Simulation summary

monoclinic Rb2HgZn2Se4 (C2/m) by r2SCAN+rVV10 → m_e* along b 0.24 m0, m_e* at 9° from c 0.30 m0, m_n* at 9° to the bc-plane normal 0.43 m0